HSE06 run on K3AlF6 (potassium hexafluoroaluminate) [Fm-3m] finished: unit cell volume (Z = 4) = 639.6 Å³
PBE+U run on NaNiTi2O6 [C222] finished: unit cell volume (20 atoms) = 358.4 Å³
PET-OMat-S (machine-learned potential) run on CuAg3 [I4/mmm] finished: unit cell volume (Z = 2) = 131.0 Å³
r2SCAN run on Zr6Ge2Si9P [P-1] finished: unit cell volume = 612.4 Å³, number of atoms in the cell = 36